{"compound": "Mn2VS4", "space_group": "No. 2", "system": "at T = 300 K", "method": "r2SCAN", "median phonon mean free path for heat conduction [nm]": 54, "κ-weighted median phonon speed [km/s]": 3.0, "median relaxation time τ of the heat carriers [ps]": 16}
{"compound": "AgIrF6(01-12) surface", "space_group": "No. 148", "system": "terminated by F over 2 F", "method": "r2SCAN", "site-projected magnetic moment of the outermost Ir atoms [Bohr magnetons]": 0.81}
{"compound": "K2TlVCl6", "space_group": "P-1", "method": "r2SCAN+U+rVV10 shifted to the HSE06 gap", "n (λ = 589 nm, E at 31° to b)": 1.82, "refractive index at 589 nm for light polarized at 18° to a": 1.85, "refractive index at 56° from [001] at a wavelength of 589 nm": 1.87}
{"compound": "Mg2PdZn", "space_group": "No. 123", "method": "r2SCAN", "calculated bandgap [eV]": 0.00}
{"compound": "Ca2AsI", "space_group": "No. 166", "method": "r2SCAN+rVV10 and r2SCAN", "⟨ħω_LO⟩ [meV]": 26}
{"compound": "SnSi3", "space_group": "Pmma", "method": "rMS-RPBEl", "V/N [Å^3/atom]": 23.6}
{"compound": "CuV(PO4)2", "space_group": "No. 11", "method": "r2SCAN and HSE06", "frequency of the strongest IR mode [cm⁻¹]": 838, "integrated molar absorption coefficient of the strongest IR band [km/mol]": 2731, "total IR intensity [km/mol]": 13460, "highest polar LO phonon frequency [cm⁻¹]": 1266}
{"compound": "Cu2CrSe4", "space_group": "I-42m", "system": "at 300 K", "method": "r2SCAN+rVV10", "v_median of heat carriers along the axis of smallest κ [km/s]": 1.1, "κ-weighted median phonon lifetime for transport along the least conductive direction [ps]": 39}
{"compound": "Pt5Cu2Ge", "space_group": "No. 55", "method": "r2SCAN, with independent particles", "248 nm k value of the film": 1.91, "n (film, λ = 248 nm)": 1.81}
{"compound": "Nb2Fe3Co", "space_group": "P63/mmc", "method": "r2SCAN", "V/N [Å^3/atom]": 13.6}
{"compound": "monoclinic NiP2", "space_group": "C2/c", "method": "r2SCAN+SOC", "remark": "The undoped crystal's own electrons and holes change the coefficient by 10 μV/K or more up to 10¹⁹ per cm³ at 600 K and up to 10²⁰ at 900 K, and the second set's often at heavier doping and lower temperature too. Those values, of which some even have their sign reversed, hang on the gap, and on giving electrons and holes the same relaxation time. r2SCAN usually makes a gap too narrow", "electrical conductivity per relaxation time σ/τ of the undoped material in its most conductive direction at 300 K [×10¹⁸ per Ω m s]": 0.0017, "electrical conductivity per relaxation time σ/τ of the undoped material in its most conductive direction at 600 K [×10¹⁸ per Ω m s]": 0.49, "electrical conductivity per relaxation time σ/τ of the undoped material in its most conductive direction at 900 K [×10¹⁸ per Ω m s]": 3.8, "second-highest principal conductivity over scattering time at 300 K without doping [×10¹⁸ per Ω m s]": 0.00029, "second-highest principal conductivity over scattering time at 600 K without doping [×10¹⁸ per Ω m s]": 0.092, "second-highest principal conductivity over scattering time at 900 K without doping [×10¹⁸ per Ω m s]": 0.86}
{"compound": "SrZr3C2N2(01-18) surface", "space_group": "No. 166", "method": "r2SCAN", "r2SCAN E_ads(NH3, molecular) [eV]": -0.72}
{"compound": "PKU-5 (Al4B6O15)", "system": "neutral O vacancy, site 9b at 0.07 0.68 0.26, O-rich", "method": "r2SCAN", "defect formation enthalpy ΔHf [eV]": 6.72}
{"compound": "HfGe", "space_group": "No. 62", "method": "r2SCAN", "ε2 at 3 eV excluding the intraband (Drude) term": 14, "ε2 at 5 eV excluding the intraband (Drude) term": 13}
{"compound": "ScW5", "space_group": "No. 65", "method": "PET-OMAD-S (machine-learned potential)", "shear modulus (VRH average) [GPa]": 92.38, "polycrystalline Young's modulus (Hill) [GPa]": 244.6, "ν (Hill average)": 0.324, "longitudinal wave velocity of the polycrystalline aggregate [km/s]": 4.626, "aggregate shear-wave velocity VS [km/s]": 2.362, "Debye temperature from elastic wave velocities [K]": 311.9}
{"compound": "TiCrB4", "space_group": "Immm", "method": "r2SCAN", "magnetization M [μ_B/atom]": 0.31}